DFT results

When Cd8Se3Te5 (P3m1, No. 156) is calculated with PBEsol, the conventional cell volume is 505.8 Å³ and the number of formula units Z is 1. We ran r²SCAN+D3(BJ) on Al2HfN2 (C2/m, No. 12) and found that its unit cell volume (10 atoms) is 112.3 Å³. We ran MACE-MPA-0+D3(BJ) (machine-learned potential) on Ge2ZrSnO6 (R3m, No. 160) and found that its cell volume V (hexagonal axes, Z = 3) is 429.5 Å³. We ran MS-PBEl on Ti6C (Cmmm) and found that its conventional cell volume (14 atoms) is 220.5 Å³ and its volume per atom is 15.75 Å³. We ran r2SCAN on fluorite-type AuGa2 and found that its volume of the conventional unit cell is 227.2 Å³ and its number of atoms in the cell is 12. When Tl2InBr3 (Cmcm, No. 63) is calculated with r²SCAN+rVV10, the cell volume is 774.7 Å³, the number of formula units Z is 4 and the volume per atom is 32.28 Å³. When Pd3Pt4Cu2 (C2/m, No. 12) is calculated with r2SCAN, the unit cell volume (18 atoms) is 259.4 Å³. When CoRuAl2 (Fm-3m) is calculated with r2SCAN, the volume of the conventional unit cell (16 atoms) is 197.3 Å³ and the volume per atom is 12.33 Å³.